Calculated properties

crystal; symmetry; case; method; remark; result
rocksalt SrTe; -; Te vacancy (VTe); r2SCAN+rVV10 with HSE06 band edges; further charges may be stable; "number of singly occupied orbitals in the +2 charge state 0.00; number of singly occupied orbitals in the +1 charge state 1; number of singly occupied orbitals in the 0 charge state 0.00"
3R-WSe2; -; Br-on-Se substitution (BrSe), crystallographic site 3a located at 0, 0, 0.42; r2SCAN+rVV10 with HSE06 band edges; -; "number of singly occupied orbitals in the +1 charge state 0.00; number of singly occupied orbitals in the 0 charge state 1"
Li2O; Pnma; Na-on-Li substitution (NaLi), 4c site (0.01, 0.25, 0.16); r2SCAN with HSE06 band edges; -; "number of singly occupied orbitals in the +1 charge state 1; number of singly occupied orbitals in the 0 charge state 0.00"
Ruddlesden-Popper Sr2HfO4; I4/mmm; interstitial Sr; r2SCAN with HSE06 band edges; "further charges may be stable; The perfect crystal gains by a distortion that a defect or a carrier set off in another calculation, so it is probably unstable at 0 K, and these numbers are for the undistorted form"; "number of singly occupied orbitals in the +2 charge state 0.00; number of singly occupied orbitals in the +1 charge state 1"
BaY2Si2O7F2; P-1; La-on-Ba substitution (LaBa); r2SCAN with HSE06 band edges; -; "number of singly occupied orbitals in the +1 charge state 0.00; number of singly occupied orbitals in the 0 charge state 1; number of singly occupied orbitals in the -1 charge state 0.00; number of singly occupied orbitals in the -2 charge state 1; number of singly occupied orbitals in the -3 charge state 0.00"
Rb2PbO3; Pnma; Cl-on-O substitution (ClO), 4c site (0.34, 0.25, 0.39); r2SCAN with HSE06 band edges; further charges may be stable; "number of singly occupied orbitals in the +1 charge state 0.00; number of singly occupied orbitals in the 0 charge state 1"
LiTaF6; R-3; S-on-F substitution (SF); r2SCAN with HSE06 band edges; further charges may be stable; "number of singly occupied orbitals in the +3 charge state 0.00; number of singly occupied orbitals in the +1 charge state 0.00; number of singly occupied orbitals in the 0 charge state 1; number of singly occupied orbitals in the -1 charge state 0.00"
barite-type SrSO4; -; Na-on-Sr substitution (NaSr); r2SCAN with HSE06 band edges; -; "number of singly occupied orbitals in the 0 charge state 1; number of singly occupied orbitals in the -1 charge state 0.00"
cubic Y2O3; Ia-3; C in an interstitial position (C_i); r2SCAN with HSE06 band edges; -; "number of singly occupied orbitals in the +4 charge state 0.00; number of singly occupied orbitals in the +3 charge state 1; number of singly occupied orbitals in the +2 charge state 0.00; number of singly occupied orbitals in the +1 charge state 1; number of singly occupied orbitals in the 0 charge state 2; number of singly occupied orbitals in the -1 charge state 1"
C3H4BN2Cl3; P-1; H vacancy (VH), 2i Wyckoff site with reduced coordinates (0.45, 0.73, 0.86); r2SCAN+rVV10 with HSE06 band edges; further charges may be stable; "number of singly occupied orbitals in the +1 charge state 0.00; number of singly occupied orbitals in the 0 charge state 1; number of singly occupied orbitals in the -1 charge state 0.00"
NaPrO2; I41/amd; C on O's site; r2SCAN with HSE06 band edges; further charges may be stable; "number of singly occupied orbitals in the +4 charge state 0.00; number of singly occupied orbitals in the 0 charge state 2; number of singly occupied orbitals in the -1 charge state 1; number of singly occupied orbitals in the -2 charge state 0.00"
MgZn3S4; I-42m; interstitial S; r2SCAN with HSE06 band edges; -; "number of singly occupied orbitals in the +2 charge state 0.00; number of singly occupied orbitals in the +1 charge state 1; number of singly occupied orbitals in the 0 charge state 0.00; number of singly occupied orbitals in the -2 charge state 0.00"